First-principles data

Calculations on Ba2SrTeO6 (R-3) with r²SCAN yield a wavenumber of the highest-lying longitudinal polar phonon of 712 1/cm.
Calculations on BaMgAuGa2 (Imm2, no. 44) with r²SCAN yield a wavelength of the dip in R(λ) of 700 nm and a reflectance at the dip minimum of 51 %.
Calculations on BiNiO3 (R3) with r2SCAN+U yield a shortest Ni–O distance of 1.94 angstrom and a shortest Bi–O distance of 2.33 angstrom.
With r²SCAN, we obtain for VPd2Pt4 (C2/m, no. 12) an E_f of -0.28 eV/atom.
With r2SCAN with HSE06's shift, we obtain for melt-quenched amorphous Ge0.33Ti0.27Si0.24Ta0.16Ox (remark: a learned potential made the glass) a calculated Tauc bandgap Eg of 4.775 eV and a n at 633 nm of 1.784.
Calculations on Cu2Mn3Sn(PO4)6 (P1) with r2SCAN+U yield a mean atoms-in-molecules (AIM) charge on Cu of 1.36 e, a mean atoms-in-molecules (AIM) charge on Mn of 2.04 e, a mean atoms-in-molecules (AIM) charge on Sn of 2.75 e, a mean atoms-in-molecules (AIM) charge on P of 3.90 e and a mean atoms-in-molecules (AIM) charge on O of -1.46 e.
With PET-MAD-S 1.6 (machine-learned potential), we obtain for MgLi2SiS2Se2 (Pm, no. 6) (Pm order with 58% unlike pairs) an E_f of -1.24 eV/atom.
Calculations on Rh2Se3 (Pbcn, no. 60) with r²SCAN yield a main component Vzz of the EFG tensor at Rh of -1.85 ×10²¹ V/m² and an asymmetry parameter η of the Rh EFG tensor of 0.89.
Calculations on Cs2ZrSe3 (Cmcm, no. 63) with r2SCAN+rVV10 and r2SCAN yield a conduction-band Fröhlich electron–phonon coupling constant of 3.10, a stabilisation energy of the electron polaron of 55 meV, a Fröhlich α (holes) of 3.18, a polaronic binding energy of a hole of 55 meV and an effective longitudinal optical phonon frequency of 18 meV.
Calculations on HBr phase III (Cmc21, no. 36) with vdW-DF-cx yield a lowest Γ-point phonon frequency excluding acoustic modes (imaginary reported as negative) of 44.88 1/cm.
Calculations on LaY3Ni4 (Cm, no. 8) with MACE-MPA-0 (machine-learned potential) yield a transverse acoustic velocity vT in polycrystalline form of 1.887 km/s and an elastic Debye temperature θD of 229.4 K.
With r²SCAN, we obtain for Li3Lu(BO3)2 (P21/c, no. 14) a shortest B–O distance of 1.37 angstrom, a shortest Li–O distance of 1.89 angstrom and a shortest Lu–O distance of 2.20 angstrom.
Calculations on a random alloy of Ca2.5Sr1.5IrO6 (R-3c) with r²SCAN yield a mixing energy per atom (ΔE_mix) of 2.1 meV atom⁻¹, a regular-solution interaction parameter of 0.025 eV per shared site, a total spin moment per atom of 0.09 μB per atom, a density ρ of 5.81 g/cm^3 and a V/V_Vegard − 1 of 0.3 %.
With r²SCAN, we obtain for Co3Ni4Cu (P4mm, no. 99) a density of states within about 0.4 eV of the Fermi energy of 0.918 states/eV per atom, a near-EF spin polarization of -68.46 % and a maximum local spin moment of 1.978 Bohr magnetons.
With PET-MAD-S 1.6 (machine-learned potential), we obtain for InP (Pm-3m) an E_f of 0.38 eV/atom. In experiments on InP (sphalerite, F-43m), the formation enthalpy is -22 kcal/mol, or -0.477 eV/atom (298 K).
Calculations on CsCl-type SmRh(110)/orthorhombic Ba3P4(010) with r2SCAN+rVV10 yield a shortest nearest-neighbor distance across the interface of 2.34 angstrom and an interface dipole of 1.01 eV.